Ti4V3Mo4 (C2/m) by r2SCAN meta-GGA → enthalpy of formation -0.06 eV/atom
pyrite-type cadmium peroxide by MACE-MPA-0 (machine-learned potential) → enthalpy of formation -0.71 eV/atom
Sr12MgGa6 (Im-3) by r2SCAN meta-GGA → enthalpy of formation -0.27 eV/atom
TaBTe (R$\bar{3}$m) by r2SCAN+rVV10 → enthalpy of formation -0.55 eV/atom
RbOsF$_8$ (rubidium osmium fluoride) (P4/nmm) by r2SCAN meta-GGA → enthalpy of formation -2.09 eV/atom
Li3Sr3Ni4N4 (Immm) by DFT-LDA → enthalpy of formation -0.69 eV/atom
Ru-Co-Al compound Ru$_3$Co$_2$Al$_5$ (R$\bar{3}$m) by DFT-LDA → enthalpy of formation -0.64 eV/atom
Sc$_4$Bi$_3$Sb (scandium bismuth antimonide) (Pm$\bar{3}$m) by r2SCAN+rVV10 → enthalpy of formation -0.92 eV/atom
Ir$_3$Se$_4$ (iridium selenide) (R$\bar{3}$m) by rev-vdW-DF2 → enthalpy of formation -0.03 eV/atom
Ag2Sc2Te3Se (Pc) by DFT (PBEsol) → enthalpy of formation -0.67 eV/atom
thulium trihydride (P$\bar{3}$c1) by r2SCAN meta-GGA → enthalpy of formation -0.73 eV/atom
Sr-La-Bi compound SrLaBi (I4/mmm) by r2SCAN+rVV10 → enthalpy of formation -0.94 eV/atom